Cd3S2Se (space group P3m1)
functional: SevenNet-l3i5 (machine-learned potential)
cell volume: 329.0 Å³
number of formula units Z: 2

AgYO$_2$ (space group #194)
functional: LDA
volume of the unit cell (Z = 2): 124.4 Å³
volume per atom: 15.54 Å³

trisodium orthonitrate (space group #114)
functional: r2SCAN
volume of the conventional unit cell (16 atoms): 175.0 Å³

Ga$_3$PAs$_2$ (space group #156)
functional: GFN1-xTB (tight binding)
unit cell volume: 140.8 Å³
number of atoms in the cell: 6

ScSr$_2$SbO$_6$ (space group #12)
functional: r2SCAN
conventional cell volume: 260.7 Å³
number of atoms in the cell: 20

MgZn2Se2Te (space group Cm)
functional: r2SCAN
volume of the conventional unit cell: 310.7 Å³
number of atoms in the cell: 12

RhRaNaF$_6$ (space group #149)
functional: r2SCAN
conventional cell volume: 156.3 Å³
number of formula units Z: 1

In$_2$PAs (space group #156)
functional: PET-OMAD-S (machine-learned potential)
unit cell volume: 107.2 Å³
number of formula units Z: 1

Hf$_4$GeC$_2$P (space group #187)
functional: PBEsol
cell volume V (8 atoms): 121.4 Å³
volume per atom: 15.17 Å³

OsScH$_5$ (space group #63)
functional: r2SCAN
conventional cell volume: 215.9 Å³
number of atoms in the cell: 28
volume per atom: 7.710 Å³

NbTa$_2$CN$_2$ (space group #156)
functional: PBE
conventional cell volume (Z = 1): 67.21 Å³

PaK$_2$Po$_3$ (space group #12)
functional: r2SCAN+rVV10
conventional cell volume: 965.8 Å³
number of atoms in the cell: 24
volume per atom: 40.24 Å³

NbTaN (space group #129)
functional: r2SCAN
unit cell volume (6 atoms): 79.38 Å³

Ga$_4$CdAs$_4$S (space group #160)
functional: r2SCAN
volume of the unit cell (hexagonal axes, Z = 3): 696.6 Å³

ZrHfGe$_2$O$_8$ (space group #25)
functional: PBE+D3(BJ)
conventional cell volume: 128.3 Å³
number of formula units Z: 1

MgRbAs (space group #129)
functional: PET-OMat-S (machine-learned potential)
cell volume V: 177.7 Å³
number of formula units Z: 2

Ti2BC (space group Amm2)
functional: r2SCAN+SOC
unit-cell volume: 78.58 Å³
number of formula units Z: 2

AlGa$_3$P$_4$ (space group #115)
functional: PBEsol
cell volume (8 atoms): 161.6 Å³

3R-copper aluminum dioxide
functional: SevenNet-0 (machine-learned potential)
volume of the unit cell (hexagonal axes): 122.7 Å³
number of atoms in the cell: 12

InNi$_2$IrB (space group #123)
functional: HSEsol
conventional cell volume: 61.21 Å³
number of formula units Z: 1

zinc-blende GaSb (space group F-43m)
functional: rSCAN
unit cell volume (Z = 4): 230.9 Å³

TiZrHfSe$_6$ (space group #156)
functional: MACE-MPA-0 (machine-learned potential)
volume of the unit cell (Z = 1): 192.3 Å³

SnPd$_2$Ca$_2$Ge$_3$ (space group #8)
functional: r2SCAN
cell volume V: 323.5 Å³
number of formula units Z: 2

BaAgCuSe2 (space group Cmme)
functional: SevenNet-l3i5+D3(BJ) (machine-learned potential)
unit cell volume: 473.6 Å³
number of formula units Z: 4

NbBiLi$_2$O$_6$ (space group #148)
functional: PBE
volume of the conventional unit cell (hexagonal axes, 30 atoms): 347.1 Å³
volume per atom: 11.57 Å³

TaTi$_3$P$_4$ (space group #156)
functional: r2SCAN
unit cell volume (8 atoms): 124.8 Å³

Sn$_8$CuAu (space group #21)
functional: PBEsol
unit cell volume: 481.8 Å³
number of formula units Z: 2

Co$_3$CrSm$_2$Si$_4$ (space group #115)
functional: r2SCAN
unit-cell volume: 155.1 Å³
number of formula units Z: 1
volume per atom: 15.51 Å³

Zn2PI (space group Pna21)
functional: r2SCAN
volume of the unit cell: 413.8 Å³
number of formula units Z: 4
volume per atom: 25.86 Å³

Al$_2$Ta$_3$C (space group #213)
functional: r2SCAN
conventional cell volume (24 atoms): 351.6 Å³
volume per atom: 14.65 Å³

Tb$_2$Ba$_3$O$_5$Cl$_2$ (space group #139)
functional: r2SCAN+rVV10
unit cell volume (24 atoms): 486.0 Å³
volume per atom: 20.25 Å³

Ga$_4$In$_2$As$_3$Sb$_3$ (space group #156)
functional: r2SCAN+SOC
volume of the conventional unit cell: 332.6 Å³
number of formula units Z: 1